trigonal TlCoSbCl6 (P312, trigonal) | r2SCAN+U+rVV10 | Sb-site V_zz 1.48 ×10²¹ V/m² | EFG asymmetry parameter η at the Sb site 0.00 | magnitude of e²qQ/h at the Sb site 19.4 MHz | highest ν_NQR(Sb) 5.81 MHz | Cl-site V_zz -9.68 ×10²¹ V/m² | EFG asymmetry parameter η at the Cl site 0.59
RbTiTe2 (C2/c) | r2SCAN+rVV10 | Rb-site V_zz 0.85 ×10²¹ V/m² | EFG asymmetry parameter η at the Rb site 0.42 | magnitude of e²qQ/h at the Rb site 2.76 MHz | highest ν_NQR(Rb) 1.42 MHz | Ti-site V_zz -3.59 ×10²¹ V/m² | EFG asymmetry parameter η at the Ti site 0.23
tetragonal BaSr2LaRh (P4/mmm, tetragonal) | DFT (r2SCAN) | Sr-site V_zz -9.12 ×10²¹ V/m² | EFG asymmetry parameter η at the Sr site 0.15 | magnitude of e²qQ/h at the Sr site 67.3 MHz | highest ν_NQR(Sr) 11.2 MHz | La-site V_zz -4.01 ×10²¹ V/m²
tetragonal ScMg3Pt12 (P4/mmm, tetragonal) | DFT (r2SCAN) | Sc-site V_zz -0.10 ×10²¹ V/m² | EFG asymmetry parameter η at the Sc site 0.00 | magnitude of e²qQ/h at the Sc site 0.527 MHz | highest ν_NQR(Sc) 0.113 MHz
cubic LaPdCu4 (F-43m, cubic) | DFT (r2SCAN) | La-site V_zz 0.00 ×10²¹ V/m² | Pd-site V_zz 0.00 ×10²¹ V/m² | Cu-site V_zz -3.62 ×10²¹ V/m² | EFG asymmetry parameter η at the Cu site 0.00 | magnitude of e²qQ/h at the Cu site 19.3 MHz | highest ν_NQR(Cu) 9.63 MHz
orthorhombic La3Au2Zn (Cmmm, orthorhombic) | DFT (r2SCAN) | Zn-site V_zz 1.74 ×10²¹ V/m² | EFG asymmetry parameter η at the Zn site 0.36 | magnitude of e²qQ/h at the Zn site 5.12 MHz | highest ν_NQR(Zn) 1.50 MHz
monoclinic Zr3NiSi3 (C2/m, monoclinic) | DFT (r2SCAN) | Ni-site V_zz 2.24 ×10²¹ V/m² | EFG asymmetry parameter η at the Ni site 0.65 | magnitude of e²qQ/h at the Ni site 8.78 MHz | highest ν_NQR(Ni) 4.69 MHz
Tl3YSb2S6 (C2/m) | r2SCAN+rVV10 | Y-site V_zz 2.55 ×10²¹ V/m² | EFG asymmetry parameter η at the Y site 0.11 | Sb-site V_zz -0.74 ×10²¹ V/m² | EFG asymmetry parameter η at the Sb site 0.17 | magnitude of e²qQ/h at the Sb site 9.67 MHz | highest ν_NQR(Sb) 2.88 MHz
rhombohedral Zr3InN (R-3c, rhombohedral) | DFT (r2SCAN) | Zr-site V_zz -14.2 ×10²¹ V/m² | EFG asymmetry parameter η at the Zr site 0.09 | magnitude of e²qQ/h at the Zr site 60.4 MHz | highest ν_NQR(Zr) 18.1 MHz | In-site V_zz -3.88 ×10²¹ V/m² | EFG asymmetry parameter η at the In site 0.00
tetragonal LaZnGeF (P4/nmm, tetragonal) | DFT (r2SCAN) | F-site V_zz 0.69 ×10²¹ V/m² | EFG asymmetry parameter η at the F site 0.00
tetragonal Hf2TiRh9 (P4/mmm, tetragonal) | DFT (r2SCAN) | Ti-site V_zz -0.21 ×10²¹ V/m² | EFG asymmetry parameter η at the Ti site 0.00 | magnitude of e²qQ/h at the Ti site 1.24 MHz | highest ν_NQR(Ti) 0.265 MHz
hexagonal NaIr3B2 (P6/mmm, hexagonal) | DFT (r2SCAN) | Na-site V_zz 1.25 ×10²¹ V/m² | EFG asymmetry parameter η at the Na site 0.00 | magnitude of e²qQ/h at the Na site 3.14 MHz | highest ν_NQR(Na) 1.57 MHz | EFG asymmetry parameter η at the B site 0.00
orthorhombic SrIrSi2 (Cmcm, orthorhombic) | DFT (r2SCAN) | Sr-site V_zz 2.94 ×10²¹ V/m² | EFG asymmetry parameter η at the Sr site 0.18 | magnitude of e²qQ/h at the Sr site 21.7 MHz | highest ν_NQR(Sr) 3.61 MHz
triclinic Ca3CoRhO6 (P-1, triclinic) | r2SCAN+U | Co-site V_zz -3.10 ×10²¹ V/m² | EFG asymmetry parameter η at the Co site 0.16 | magnitude of e²qQ/h at the Co site 31.5 MHz | highest ν_NQR(Co) 6.72 MHz
C9H17NO3 (P21) | r2SCAN+rVV10 | N-site V_zz -6.42 ×10²¹ V/m² | EFG asymmetry parameter η at the N site 0.31 | magnitude of e²qQ/h at the N site 3.17 MHz | highest ν_NQR(N) 2.63 MHz
cubic Cs2SrSnCl6 (Fm-3m, cubic) | r2SCAN+rVV10 | Cs-site V_zz 0.00 ×10²¹ V/m² | Sr-site V_zz 0.00 ×10²¹ V/m² | Sn-site V_zz 0.00 ×10²¹ V/m² | Cl-site V_zz 4.81 ×10²¹ V/m² | EFG asymmetry parameter η at the Cl site 0.00 | magnitude of e²qQ/h at the Cl site 9.51 MHz